Computed values

| crystal | space group | functional | wavenumber of the most intense infrared band [cm^-1] | band strength A of the most intense IR absorption [km/mol] | ΣI_IR [km/mol] | maximum polar-mode LO frequency ωLO [cm^-1] |
|---|---|---|---|---|---|---|
| Tb3FeGaS7 | No. 173 | r2SCAN and HSE06 | 198 | 1878 | 5331 | 403 |
| KHgSbS3 | No. 15 | r2SCAN+rVV10 and r2SCAN | 292 | 321 | 1695 | 378 |